Calculated properties

At the r2SCAN+U level, hexagonal Rb2MnF6 shows a linear pressure coefficient of E_g of 3.1 meV/GPa, a theoretical dE_g/d ln V of -0.08 eV, a theoretical hydrostatic deformation potential of the lowest direct gap (dE/d ln V) of -0.06 eV, a slope of ln(magnetic moment) vs. ln(volume) of 0.03 and a hydrostatic bulk modulus of 25.6 GPa. At the r2SCAN+rVV10 level, NbAs(001) [I4_1md] on top of TeO2(100) [P4_12_12] shows a shortest nearest-neighbour distance across the interface of 1.90 Å. According to r2SCAN, Ba2Ni4InSn (P-3m1) has a plasma energy ħω_p of 3.84 eV, a √⟨v_F²⟩ of 4.30 ×10⁵ m/s, a product of electrical resistivity ρ and carrier mean free path λ of 15.9 ×10⁻¹⁶ Ω m², a lowest plasma frequency ω_p of 0.97 eV, a ħω_p (max) of 4.65 eV and a resistivity scaling figure of merit ρλ for the best axis of 11.0 ×10⁻¹⁶ Ω m². According to r2SCAN shifted to the HSE06 gap, Na3Ca2RhO6 (C2/m) has a long-wavelength limit of the optical refractive index n_∞ of 2.27, an ε_∞ of 5.15, a Δn(λ → ∞) of 0.272, an optical birefringence at 589 nm of 1.976 and a photon energy at which the direct absorption coefficient reaches 1 μm⁻¹ of 1.80 eV. At the HSE06 level, a neutral F vacancy in TlNiGaF6 (P312) (27-site supercell) shows an average outward relaxation of the first-neighbor shell around the defect of -0.085 Å and a maximum displacement of a host atom from its unrelaxed position of 0.211 Å. According to r2SCAN+rVV10, Al19Nb15O66 glass (remark: a learned potential made the glass; this method failed its lab check; its conductivities tend to be low) has an Allen-Feldman thermal conductivity at 600 K of 1.19 W m-1 K-1. According to r2SCAN+rVV10, C14H14Mn2N2O16P2 (P-1) has a shear modulus μ of 12.5 GPa, a Young modulus of 33.8 GPa, a Poisson's coefficient ν of 0.35, a ρ of 2.17 g/cc, a hydrostatic bulk modulus of 34.1 GPa and a universal anisotropy index (5G_V/G_R + K_V/K_R − 6) of 16. At the r2SCAN level, CdBeS2 (P-4m2) shows an average on-site force constant of Cd of 114 N/m, an average on-site force constant of Be of 103 N/m and an average on-site force constant of S of 150 N/m. At the r2SCAN+SOC level, free carriers (electrons) in DyAs (Fm-3m) (remark: The undoped crystal's own electrons and holes change the coefficient by 10 μV/K or more up to 10²⁰ per cm³ at 300 K, up to 10²¹ at 600 K and up to 10²¹ at 900 K, and the second set's often at heavier doping and lower temperature too. Those values hang on the overlap, and on giving electrons and holes the same relaxation time. r2SCAN can close a real gap. In the DFT code and without spin-orbit coupling, HSE06 gives these bands no gap) shows a Seebeck coefficient α for a doping density of 1e+18/cm³ at 900 K of -19 μV/K, a Seebeck coefficient α for a doping density of 1e+19/cm³ at 900 K of -19 μV/K, a Seebeck coefficient α for a doping density of 1e+20/cm³ at 900 K of -22 μV/K and a Seebeck coefficient α for a doping density of 1e+21/cm³ at 900 K of -36 μV/K. At the r2SCAN level, CoMn2Te4 (C2/m) shows an average atomic basin volume of cobalt from Bader analysis of 13.0 Å³, an average atomic basin volume of manganese from Bader analysis of 12.9 Å³ and an average atomic basin volume of tellurium from Bader analysis of 31.6 Å³. At the r2SCAN level, the 193Ir Mössbauer spectrum of SrNiIr2Ga4 (R-3m) shows a δ_IS (Ir, rel. to Ir metal) of 0.24 mm/s. At the HSE06 level, CaInF3 (R3m) shows a theoretical minimum direct band gap of 4.38 eV and a bandgap calculated with spin–orbit coupling (SOC) of 3.93 eV. At the r2SCAN level, Ti3Nb3Pt2 (R32) shows a shear modulus μ of 97.8 GPa, a Young modulus of 252 GPa, a Poisson's coefficient ν of 0.29, a ρ of 10.2 g/cc, a hydrostatic bulk modulus of 197 GPa and a universal anisotropy index (5G_V/G_R + K_V/K_R − 6) of 0.27. At the r2SCAN+SOC level, NaLi2TaSe4 (P-42m) shows a VB spin splitting of 0.00 meV, a VB spin-splitting coefficient α of 0.06 eV Å, a spin splitting of the conduction band of 5 meV and a conduction-band spin-splitting coefficient α of 0.11 eV Å. According to PBEsol, TiHfIr2 (P4/mmm) has a θ_D^el of 307.0 K. At the r2SCAN level, CoNi (Pmmn) shows a shear modulus μ of 95.5 GPa, a Poisson's coefficient ν of 0.31, a ρ of 9.22 g/cc, a hydrostatic bulk modulus of 225 GPa and a universal anisotropy index (5G_V/G_R + K_V/K_R − 6) of 0.26. Measurements on CoNi (fcc, Fm-3m) find a shear modulus of 69.6 GPa. According to HSE06+SOC, holes in Mg3In2Se6 (R3) has a Seebeck coefficient α for a doping density of 1e+18/cm³ at 300 K of 533 μV/K, a Seebeck coefficient α for a doping density of 1e+19/cm³ at 300 K of 338 μV/K, a Seebeck coefficient α for a doping density of 1e+20/cm³ at 300 K of 160 μV/K and a Seebeck coefficient α for a doping density of 1e+21/cm³ at 300 K of 50 μV/K. At the r2SCAN+SOC level, Ag2CdSiTe3Se (Cm) (remark: The undoped crystal's own electrons and holes change the coefficient by 10 μV/K or more up to 10¹⁸ per cm³ at 600 K and up to 10¹⁹ at 900 K, and the second set's often at heavier doping and lower temperature too. Those values hang on the gap, and on giving electrons and holes the same relaxation time. r2SCAN usually makes a gap too narrow. HSE06 gives these bands a gap of 1.01 eV) shows an intrinsic conductivity per unit relaxation time (σ/τ) along the best-conducting principal axis at T = 300 K of 1.2e-05 ×10¹⁸ per Ω m s, an intrinsic conductivity per unit relaxation time (σ/τ) along the best-conducting principal axis at T = 600 K of 0.012 ×10¹⁸ per Ω m s, an intrinsic conductivity per unit relaxation time (σ/τ) along the best-conducting principal axis at T = 900 K of 0.17 ×10¹⁸ per Ω m s, an electrical conductivity divided by relaxation time (undoped, second-best conducting axis, 300 K) of 8.1e-06 ×10¹⁸ per Ω m s, an electrical conductivity divided by relaxation time (undoped, second-best conducting axis, 600 K) of 0.0091 ×10¹⁸ per Ω m s and an electrical conductivity divided by relaxation time (undoped, second-best conducting axis, 900 K) of 0.12 ×10¹⁸ per Ω m s. At the r2SCAN+SOC level, electrons in SrCa4Te5 (I4/mmm) shows a peak thermoelectric power factor per relaxation time at 300 K of 10 ×10¹⁰ W/(m K² s), a peak thermoelectric power factor per relaxation time at 600 K of 26 ×10¹⁰ W/(m K² s) and a peak thermoelectric power factor per relaxation time at 900 K of 47 ×10¹⁰ W/(m K² s). At the r2SCAN level, Sc2CrTeO8 (Cmmm) (at a temperature of 300 K) shows a lattice thermal conductivity (k_L) of 18 W m-1 K-1, a κ_lat without phonon-isotope scattering of 18 W m-1 K-1, a lattice thermal conductivity κ_L for 100 nm grains of 11 W m-1 K-1, a thermal diffusivity of the lattice of 6.5 mm²/s, an isochoric volumetric heat capacity of 2.71 MJ/(m³ K) and a specific-heat-weighted anharmonic phonon linewidth in percent of frequency of 1.3. According to r2SCAN, Ba2Ag3Zn2 (C2/m) has a ΔE_f of -0.17 eV/atom. According to r2SCAN+U, Fe2B2O5 (P-1) has an effective mass of electrons of 1.60 mₑ. At the HSE06 level, YAs3S6 (R-3) shows a theoretical E_g of 2.51 eV. At the r2SCAN with HSE06 band edges level, V on Be's site in zinc-blende BeS (F-43m) (in the growth that favours it most) shows an E_form (E_F at midgap) of 1.88 eV.